First-principles data

formula	space group	theory	net magnetic moment μ [μ_B/atom]
silicon monotelluride	Fm3̄m, #225	r2SCAN+rVV10	0.0
YMo₂Al₄	I4/mmm, #139	DFT-r2SCAN	0.0
BaLaSbSe	F-43m	DFT-r2SCAN	0.0
Lu₃TlC	Pm3̄m, #221	DFT-r2SCAN	0.0